First-principles data

Formula  Symmetry  System  Theory  Remark  Relative energy vs. the R-3 ordering with 67% heteroatomic pairs [meV/atom]
rhombohedral BaGa2GeO6  R3, #146  R3 order with 33% unlike pairs  TM  doubtful: it includes the strain energy of another functional's geometry  82.49